Computed values

orthorhombic MgPd6Ga [Cmmm, #65]; r²SCAN; magnetic moment: 0.0 μB/atom
cubic Mg6GeO8 [Fm-3m, #225], antisite Ge on the Mg sublattice (Ge_{Mg}), in the growth regime where the defect forms most readily; r²SCAN with HSE06 band edges (remark: further charges may be stable); E_form at the VBM (q = +2): -4.96 eV; E_form at the VBM (q = +1): -0.64 eV; E_form at the VBM (q = 0): 3.16 eV